Experimentally, unstrained HgCu2GeS4 (high-temperature orthorhombic, Pmn21) has a band gap of 1.6 eV. wurtzstannite HgCu2GeS4 (+2.25% equibiaxial strain in (010)) was studied in TPSSh, where its computed smallest direct gap equals 0.807 eV.
Cs2LiRhF6 [P-3m1] (+2% uniaxial strain along [11-20], other dimensions held) was studied in DD-r2SCANH, where its computed smallest direct gap equals 7.886 eV.
triclinic C10H12N2 [P-1] was studied in B1WC, where its computed smallest direct gap equals 4.210 eV.
Within HSE06 hybrid DFT, tetragonal Al4NPAs2 [P-42m] (+1% equibiaxial strain in (001)) is found to have a computed smallest direct gap of 0.781 eV, an energy relative to the unstrained cell of 1.754 meV/atom and a mean in-plane stress, positive in tension of 1.512 GPa.
Within PBE0, trigonal GaIn2Sb3 [P3m1] is found to have a computed smallest direct gap of 0.667 eV.
In experiments on MoSe2 (P63/mmc), the smallest direct gap is 1.42 eV (bulk). Within rVV10, 3R-molybdenum diselenide is found to have a computed smallest direct gap of 1.371 eV.
Within HSE12s, hexagonal AlLuCO [P63mc] (lattice fixed to that of ScAlCO) is found to have a computed smallest direct gap of 3.432 eV.
orthorhombic AlGaInAs3 [Pmm2] was studied in HSE06 hybrid DFT, where its computed smallest direct gap equals 1.327 eV.